First-principles data

DFT-r2SCAN gives the Zr-Pd-Au compound Zr2Pd3Au in P4mm, No. 99 a bulk modulus K of 165 GPa.
DFT-r2SCAN predicts that the Ti-Ta-Hf compound TiTa4Hf5 in P4/mmm, No. 123 has a volume per atom of 20.0 Å³ per atom.
DFT-r2SCAN predicts that Ti3ZnC (titanium zinc carbide) in C2/m, No. 12 has a perceptual lightness L* of 75, a CIELAB a* of 0.00, a yellowness (b*) of 4 and a C* of 4.
DFT-r2SCAN predicts that BaAu(SeO3)2 in C2/c, No. 15 has a 46 component of the elastic stiffness tensor in Voigt notation of -6.8 GPa.
r²SCAN+rVV10 gives C6H4Cl2CuN2 in P21/c a mean Bader atomic volume of copper of 10.7 Å3, a mean Bader atomic volume of carbon of 10.5 Å3, a mean Bader atomic volume of nitrogen of 17.8 Å3, a mean Bader atomic volume of hydrogen of 5.6 Å3 and a mean Bader atomic volume of chlorine of 27.5 Å3.
r²SCAN shifted to the HSE06 gap predicts that Li2Hg2TeO6 in C2/m, No. 12 has a long-wavelength limit of the optical refractive index n∞ of 2.01, a high-frequency dielectric constant of 4.06, an optical constant n at 589 nm of 2.07, a long-wavelength Δn of 0.293, a birefringence Δn at 589 nm of 0.328 and a V-number of 24.
DFT-r2SCAN predicts that ZnScGaO4 in R3m has a slope of Eg versus pressure of 22.9 meV/GPa, a calculated volume deformation potential of the band gap aV of -4.25 eV, a calculated dE_g^dir/d ln V of -4.29 eV and a bulk modulus of elasticity of 186 GPa.
r²SCAN+rVV10 with HSE06 band edges predicts that Im-3m Fe(110) on P3121 Te(10-10), fit 2 (remark: this method failed a lab check: a barrier's change between two metals on one substrate) has an n-type barrier height of 0.287 eV and a p-type barrier height of 0.124 eV.
DFT-r2SCAN predicts that the Mg-Zr-Au-In compound MgZrAuIn in Pmmm, No. 47 has a bulk resistivity times mean free path along the axis where the product is largest of 17.4 ×10⁻¹⁶ Ω m².
r²SCAN with HSE06 band edges gives As on Si's site in CdSiAsP in I212121 a zero-phonon energy for hole capture at a centre of charge 0 of 1.24 eV, a dFC (hole capture, initial charge state 0) of 0.20 eV, an average phonon energy for hole capture in charge state 0 of 32 meV, a lower limit of the Huang-Rhys parameter for hole capture at q = 0 of 6.2, a classical hole capture barrier (q = 0) of 1.35 eV and a luminescence band maximum for radiative capture of a hole by the defect with charge 0 of 1.04 eV.
DFT-r2SCAN predicts that Cs2Rb2BeAsP in R3m has an orientationally averaged electronic relative permittivity εr,∞ of 4.354 and an orientationally averaged refractive index in the long-wavelength limit of 2.087.
r²SCAN shifted to the HSE06 gap gives Sm3ReO7 in Amm2 (remark: 4f levels left out) a calculated absorption threshold measured from the band-gap energy of 0.15 eV, a direct absorption edge (α = 10 μm⁻¹) of 2.91 eV, a direct absorption coefficient at 589 nm of 4.4 per μm and a η_max of an ideal 0.5 μm thick solar cell (direct transitions only) of 16.5 %.
DFT-HSE06 gives Mg14MnTiO16 (magnesium manganese titanium oxide) in Pmmm, No. 47 a largest absolute integrated magnetization in any Mn atomic sphere of 4.15 Bohr magnetons and a largest absolute integrated magnetization in any Ti atomic sphere of 1.27 Bohr magnetons.
r²SCAN+rVV10 predicts that Ca2MnSb2 (calcium manganese antimonide) in Cmc21, No. 36 has an E_form of -0.95 eV atom⁻¹.
DFT-r2SCAN gives Y5Ge3 (yttrium germanide) in P63/mcm, No. 193 a N_4d(EF) of Y in states/(eV·Y atom) of 0.70, a N_4s(EF) of Ge in states/(eV·Ge atom) of 0.005 and a N_4p(EF) of Ge in states/(eV·Ge atom) of 0.066.
DFT-r2SCAN gives Pd12PtCu6 in R-3 a DOS at the Fermi level (SOC included) of 1.14 per eV per atom.